DFT results

r²SCAN predicts that the 1s core orbital of oxygen in Ba2V2O7 (barium vanadium oxide) [P-1] (reference: IrO2, in space group 136) has a core-level-to-VBM binding energy difference of 527.86 eV, a core-level shift (CLS) of -2.14 eV, a core-level binding energy shift due to initial-state effects of -3.56 eV and a screening contribution to the core-level shift of 1.42 eV.